First-principles data

pseudobrookite Ti2MgO5, F substituting for O (F(O)), 4c position, (x, y, z) = (0, 0.78, 0.25), growth chemical potentials minimizing the defect's E_form | r2SCAN with HSE06 band edges (remark: further charges may be stable) | ΔEf(q = +1) with the Fermi energy at the VBM: -3.36 eV | ΔEf(q = 0) with the Fermi energy at the VBM: 0.69 eV
Fe2LaGe2 [I4/mmm] | r2SCAN+SOC | near-Fermi-level density of states (DOS, window half-width ≈ 0.2 eV): 0.699 states/eV per atom
Pt5Co2Fe [Pbam] | DFT (r2SCAN) | plasma energy: 4.36 eV | square root of the mean-square Fermi velocity: 3.98 ×10⁵ m/s | bulk resistivity × electron mean free path: 12.8 ×10⁻¹⁶ Ω m² | smallest principal plasma frequency: 4.05 eV | maximum plasma energy ħω_p: 4.53 eV | ρλ product along the best axis: 10.8 ×10⁻¹⁶ Ω m²
In3AgPt2Y2La [Amm2] | DFT (r2SCAN) | plasma energy: 3.52 eV | square root of the mean-square Fermi velocity: 4.85 ×10⁵ m/s | bulk resistivity × electron mean free path: 21.4 ×10⁻¹⁶ Ω m² | smallest principal plasma frequency: 2.37 eV | maximum plasma energy ħω_p: 4.99 eV | ρλ product along the best axis: 11.2 ×10⁻¹⁶ Ω m²
Ag4LiCl7 [Cm] | hybrid DFT (HSE06) | largest sphere-integrated Ag moment magnitude: 0.25 μ_B | largest sphere-integrated Cl moment magnitude: 0.20 μ_B
Ga2BaB2O7 [Cmcm] | DFT (r2SCAN) | dω_max/dP: 4.7 cm-1/GPa | mode gamma of the highest-energy phonon: 0.29 | smallest Gruneisen parameter of phonon modes at 50 cm-1 and above: -1.8 | bulk modulus B: 86 GPa
K3NpZr2S6 [C2/m] | DFT (r2SCAN) | magnitude of the Np spin magnetic moment with spin-orbit coupling: 3.36 μ_B | magnitude of the Zr spin magnetic moment with spin-orbit coupling: 0.31 μ_B
amorphous Ge0.36As0.27P0.07Te0.3 | r2SCAN+rVV10 (remark: a learned potential made the glass) | mass density: 5.155 g/cm^3 | Young's modulus: 33.879 GPa | average coordination number: 3.093 | mean nearest-neighbour bond distance: 2.561 Å | formation energy per atom: 0.089 eV per atom
ferberite (WFeO4), start: r²SCAN | DFT (r2SCAN) | starting DFT (r2SCAN) gap for G0W0: 0.53 eV
AlInS2 [P3m1], (11-20) slab | r2SCAN+rVV10 | surface energy σ: 0.4 J m⁻²
K3OBr [Pm-3m] | r2SCAN+rVV10 | electron density-of-states effective mass: 0.39 m_0 | CB effective density of states at 300 K: 6.1e+18 per cm³ | gap to the next-higher conduction band: 1.53 eV | hole effective mass mh*: 1.8 m_0 | mh* (DOS): 5.5 m_0 | effective density of states in the valence band at 300 K: 3.2e+20 per cm³
In/4H-SiC(000-1) | DFT (r2SCAN) | interfacial energy γ: 1.48 J m⁻²